DFT results

Task: estimate the DFT (r2SCAN) result for TaFe5 (space group F-43m).
Answer: net spin moment 1.9 Bohr magnetons per atom

Task: estimate the r2SCAN+U+rVV10 result for MnOCl (space group P21/m).
Answer: net spin moment 0.0 Bohr magnetons per atom

Q: What does DFT (r2SCAN) give for 1T-PdSe2?
A: The net spin moment is 0.0 Bohr magnetons per atom.

Q: What does DFT (r2SCAN) give for Mn4Pt10ZnGe (space group P2/m)?
A: The net spin moment is 0.0 Bohr magnetons per atom.

Task: estimate the r2SCAN+U result for CaCrO(AsO4) (space group P212121).
Answer: net spin moment 0.0 Bohr magnetons per atom

Task: estimate the BLYP result for Zr3FeO (space group Pm-3m) (on the lattice of Zr3TiO).
Answer: net spin moment 0.5 Bohr magnetons per atom

Q: What does r2SCAN+rVV10 give for Rb3Cu2Cl7 (space group Ccce)?
A: The net spin moment is 0.0 Bohr magnetons per atom.

Q: What does DFT (PBEsol) give for an ultrathin sheet of CrTe2?
A: The net spin moment is 0.8 Bohr magnetons per atom.